Computed values

yttrium(III) selenide (P-3m1) was studied in HSE06, where its cell volume V equals 134.0 Å³ and its number of formula units Z equals 1.

Within LDA, ordered MgSe0.5Te0.5 (R3m) is found to have a unit cell volume (hexagonal axes, 12 atoms) of 352.1 Å³.